We ran GGA-PBEsol on scrutinyite (PbO2) and found that its unit cell volume (Z = 4) is 164.1 Å³ and its volume per atom is 13.68 Å³.

We ran r²SCAN on NaZnSb in P4/nmm and found that its unit cell volume is 145.2 Å³ and its number of formula units Z is 2.

We ran MACE-MPA-0 (machine-learned potential) on Co5Ga4Al in P4/mmm and found that its unit-cell volume is 118.8 Å³ and its number of formula units Z is 1.

We ran PET-OMAD-S (machine-learned potential) on Y3SeS2 in P-3m1 and found that its volume of the conventional unit cell is 127.0 Å³ and its number of atoms in the cell is 6.

When Sn2PbGeSi4O16 in Cm is calculated with MACE-MPA-0 (machine-learned potential), the cell volume is 486.4 Å³, the number of formula units Z is 2 and the volume per atom is 10.13 Å³.

When V2GaC in R-3m is calculated with r2SCAN+rVV10, the volume of the conventional unit cell (hexagonal axes, 12 atoms) is 141.8 Å³.

We ran r²SCAN on CsWO2F3 in Imma and found that its conventional cell volume is 519.1 Å³ and its number of atoms in the cell is 28.

When tetragonal LaVO4 in I41/amd is calculated with MACE-MPA-0 (machine-learned potential), the unit cell volume (24 atoms) is 374.6 Å³.

When CsCl-type ScAg is calculated with GGA-PBE, the conventional cell volume (Z = 1) is 40.53 Å³.

When BiNbTe4 in Pmn2_1 is calculated with PBE+D3(BJ), the cell volume is 360.5 Å³ and the number of formula units Z is 2.

When K2AuCl4 in P4/mmm is calculated with HSE, the unit cell volume is 215.6 Å³ and the number of formula units Z is 1.

When Nb3Mo2Cu in Cmmm is calculated with GGA-PBEsol, the unit-cell volume is 380.2 Å³, the number of formula units Z is 4 and the volume per atom is 15.84 Å³.

We ran HSEsol on vacancy-ordered double perovskite Rb2PdCl6 in Fm-3m and found that its unit cell volume (Z = 4) is 964.8 Å³ and its volume per atom is 26.80 Å³.

We ran DFT-LDA on Ti3Co2Au3 in P-62m and found that its unit-cell volume (8 atoms) is 113.9 Å³ and its volume per atom is 14.24 Å³.

We ran r²SCAN on SrBe2N2 in I4/mcm and found that its unit cell volume (Z = 4) is 237.0 Å³.

We ran r2SCAN+rVV10 on Tl2Y2HfSe6 in C2/m and found that its unit cell volume is 646.8 Å³ and its number of formula units Z is 2.

We ran r²SCAN on NaRhO2 in Fd-3m and found that its unit cell volume (64 atoms) is 684.8 Å³ and its volume per atom is 10.70 Å³.

When γ′-Ni3Al in Pm-3m is calculated with DFT-LDA, the cell volume V is 42.00 Å³, the number of formula units Z is 1 and the volume per atom is 10.50 Å³.

We ran MACE-MPA-0 (machine-learned potential) on AgBi2SbTe4 in I4/mmm and found that its cell volume is 513.7 Å³ and its number of formula units Z is 2.

We ran r²SCAN on ScNbGe in P4/nmm and found that its conventional cell volume is 114.1 Å³ and its number of atoms in the cell is 6.

We ran GGA-PBE on ZrTa2C3 in C2/c and found that its volume of the conventional unit cell (24 atoms) is 281.3 Å³.

We ran HSE06+D3(BJ) on SbH in P21/m and found that its volume of the unit cell (Z = 2) is 74.08 Å³.

When ScCuZnAl in F-43m is calculated with r2SCAN+rVV10, the volume of the conventional unit cell is 241.6 Å³ and the number of formula units Z is 4.

When NaAlH2 in Cmcm is calculated with r²SCAN, the volume of the conventional unit cell is 247.1 Å³ and the number of formula units Z is 4.